Simulation summary

## TiCo2Ir (P4/mmm, #123)
r2SCAN meta-GGA results
energy above the convex hull: 77 meV atom⁻¹
cohesive energy Ec: 5.72 eV per atom
total DOS at the Fermi energy: 0.65 per eV per atom
unrenormalized Sommerfeld coefficient γ0: 6.08 mJ/(mol K²)
density: 11.63 g/cm^3
formation enthalpy with spin-orbit coupling: -0.398 eV per atom

## Ca2Ni3AgAs4 (P-4m2)
r2SCAN meta-GGA results
energy above the convex hull: 55 meV atom⁻¹
cohesive energy Ec: 3.89 eV per atom
total DOS at the Fermi energy: 0.33 per eV per atom
unrenormalized Sommerfeld coefficient γ0: 7.8 mJ/(mol K²)
density: 6.37 g/cm^3

## La2In3Si (Pmm2)
r2SCAN meta-GGA results
energy above the convex hull: 63 meV atom⁻¹
cohesive energy Ec: 3.91 eV per atom
total DOS at the Fermi energy: 0.42 per eV per atom
unrenormalized Sommerfeld coefficient γ0: 6.00 mJ/(mol K²)
density: 6.54 g/cm^3

## YRhPd4 (Cmmm, #65)
r2SCAN meta-GGA results
energy above the convex hull: 130 meV atom⁻¹
cohesive energy Ec: 4.79 eV per atom
total DOS at the Fermi energy: 0.77 per eV per atom
unrenormalized Sommerfeld coefficient γ0: 10.98 mJ/(mol K²)
density: 9.80 g/cm^3

## VWCr (I4mm)
r2SCAN meta-GGA results
energy above the convex hull: 73 meV atom⁻¹
cohesive energy Ec: 5.36 eV per atom
total DOS at the Fermi energy: 0.41 per eV per atom
unrenormalized Sommerfeld coefficient γ0: 2.88 mJ/(mol K²)
density: 11.81 g/cm^3
formation enthalpy with spin-orbit coupling: 0.025 eV per atom

## Fe3Pd3Pt2 (Cmmm, #65)
r2SCAN meta-GGA results
energy above the convex hull: 25 meV atom⁻¹
cohesive energy Ec: 4.93 eV per atom
total DOS at the Fermi energy: 0.53 per eV per atom
unrenormalized Sommerfeld coefficient γ0: 9.92 mJ/(mol K²)
density: 12.84 g/cm^3
formation enthalpy with spin-orbit coupling: -0.215 eV per atom

## AcCH (C2/m)
r2SCAN meta-GGA results
energy above the convex hull: 0.0 meV atom⁻¹
cohesive energy Ec: 4.97 eV per atom
total DOS at the Fermi energy: 0.30 per eV per atom
unrenormalized Sommerfeld coefficient γ0: 2.16 mJ/(mol K²)
density: 7.26 g/cm^3
formation enthalpy with spin-orbit coupling: -0.476 eV per atom

## VNi9Si2 (P4/mmm)
r2SCAN meta-GGA results
energy above the convex hull: 8 meV atom⁻¹
cohesive energy Ec: 5.01 eV per atom
total DOS at the Fermi energy: 0.39 per eV per atom
unrenormalized Sommerfeld coefficient γ0: 11.0 mJ/(mol K²)
density: 8.33 g/cm^3

## Zn8Ga (I4/mmm, #139)
r2SCAN meta-GGA results
energy above the convex hull: 44 meV atom⁻¹
cohesive energy Ec: 1.58 eV per atom
total DOS at the Fermi energy: 0.27 per eV per atom
unrenormalized Sommerfeld coefficient γ0: 5.76 mJ/(mol K²)
density: 7.46 g/cm^3

## Mg2Au3In (P4/mmm, #123)
r2SCAN meta-GGA results
energy above the convex hull: 38 meV atom⁻¹
cohesive energy Ec: 3.15 eV per atom
total DOS at the Fermi energy: 0.27 per eV per atom
unrenormalized Sommerfeld coefficient γ0: 3.84 mJ/(mol K²)
density: 11.34 g/cm^3
formation enthalpy with spin-orbit coupling: -0.465 eV per atom

## Ti3Cu4In (P4/mmm, #123)
r2SCAN meta-GGA results
energy above the convex hull: 92 meV atom⁻¹
cohesive energy Ec: 4.10 eV per atom
total DOS at the Fermi energy: 0.56 per eV per atom
unrenormalized Sommerfeld coefficient γ0: 10.48 mJ/(mol K²)
density: 7.24 g/cm^3

## Y5Ni6In11 (Cmmm, #65)
r2SCAN meta-GGA results
energy above the convex hull: 19 meV atom⁻¹
cohesive energy Ec: 3.89 eV per atom
total DOS at the Fermi energy: 0.41 per eV per atom
unrenormalized Sommerfeld coefficient γ0: 21.1 mJ/(mol K²)
density: 7.64 g/cm^3

## Sc4Rh3Ag (P4/mmm)
r2SCAN meta-GGA results
energy above the convex hull: 2 meV atom⁻¹
cohesive energy Ec: 5.28 eV per atom
total DOS at the Fermi energy: 0.41 per eV per atom
unrenormalized Sommerfeld coefficient γ0: 7.76 mJ/(mol K²)
density: 7.11 g/cm^3

## TiRhZn (P-3m1)
r2SCAN meta-GGA results
energy above the convex hull: 26 meV atom⁻¹
cohesive energy Ec: 4.51 eV per atom
total DOS at the Fermi energy: 0.46 per eV per atom
unrenormalized Sommerfeld coefficient γ0: 3.27 mJ/(mol K²)
density: 8.30 g/cm^3

## TaPd15Sn4 (P4/mmm, #123)
r2SCAN meta-GGA results
energy above the convex hull: 0.0 meV atom⁻¹
cohesive energy Ec: 4.63 eV per atom
total DOS at the Fermi energy: 0.14 per eV per atom
unrenormalized Sommerfeld coefficient γ0: 6.6 mJ/(mol K²)
density: 11.79 g/cm^3
formation enthalpy with spin-orbit coupling: -0.499 eV per atom

## Sc3Si5 (Fdd2)
r2SCAN meta-GGA results
energy above the convex hull: 31 meV atom⁻¹
cohesive energy Ec: 5.05 eV per atom
total DOS at the Fermi energy: 0.34 per eV per atom
unrenormalized Sommerfeld coefficient γ0: 6.32 mJ/(mol K²)
density: 3.36 g/cm^3

## CrPdPt3 (C2/m, #12)
r2SCAN meta-GGA results
energy above the convex hull: 57 meV atom⁻¹
cohesive energy Ec: 5.14 eV per atom
total DOS at the Fermi energy: 0.90 per eV per atom
unrenormalized Sommerfeld coefficient γ0: 10.60 mJ/(mol K²)
density: 16.64 g/cm^3
formation enthalpy with spin-orbit coupling: -0.206 eV per atom

## Sc2ZrAlN (P4/mmm, #123)
r2SCAN meta-GGA results
energy above the convex hull: 36 meV atom⁻¹
cohesive energy Ec: 5.55 eV per atom
total DOS at the Fermi energy: 0.49 per eV per atom
unrenormalized Sommerfeld coefficient γ0: 5.75 mJ/(mol K²)
density: 4.29 g/cm^3

## Zr5Nb (P-62m, #189)
r2SCAN meta-GGA results
energy above the convex hull: 106 meV atom⁻¹
cohesive energy Ec: 5.71 eV per atom
total DOS at the Fermi energy: 1.30 per eV per atom
unrenormalized Sommerfeld coefficient γ0: 18.42 mJ/(mol K²)
density: 6.75 g/cm^3

## YSc2InO (P4/mmm, #123)
r2SCAN meta-GGA results
energy above the convex hull: 35 meV atom⁻¹
cohesive energy Ec: 5.06 eV per atom
total DOS at the Fermi energy: 0.72 per eV per atom
unrenormalized Sommerfeld coefficient γ0: 8.45 mJ/(mol K²)
density: 5.43 g/cm^3

## Cr2MnZn (P4mm, #99)
r2SCAN meta-GGA results
energy above the convex hull: 44 meV atom⁻¹
cohesive energy Ec: 2.93 eV per atom
total DOS at the Fermi energy: 0.59 per eV per atom
unrenormalized Sommerfeld coefficient γ0: 5.60 mJ/(mol K²)
density: 6.62 g/cm^3

## Y2PtSi (P21/m, #11)
r2SCAN meta-GGA results
energy above the convex hull: 0.0 meV atom⁻¹
cohesive energy Ec: 5.77 eV per atom
total DOS at the Fermi energy: 0.26 per eV per atom
unrenormalized Sommerfeld coefficient γ0: 2.40 mJ/(mol K²)
density: 7.40 g/cm^3
formation enthalpy with spin-orbit coupling: -1.117 eV per atom

## Ba4PdPtI2 (P2/m)
r2SCAN+rVV10 results
energy above the convex hull: 0.0 meV atom⁻¹
cohesive energy Ec: 4.01 eV per atom
total DOS at the Fermi energy: 0.66 per eV per atom
unrenormalized Sommerfeld coefficient γ0: 12.56 mJ/(mol K²)
density: 5.96 g/cm^3
formation enthalpy with spin-orbit coupling: -1.189 eV per atom

## Mn3O5F (Pmn21)
r2SCAN+U results
energy above the convex hull: 37 meV atom⁻¹
total DOS at the Fermi energy: 0.14 per eV per atom
unrenormalized Sommerfeld coefficient γ0: 3.06 mJ/(mol K²)
density: 4.95 g/cm^3